DFT results

Bi2OSF2 [Pmc21] by SevenNet-0+D3(BJ) (machine-learned potential) -> cell volume (Z = 2) 203.0 Å³
AgCuIn [P-6m2] by r2SCAN -> unit cell volume (Z = 4) 205.2 Å³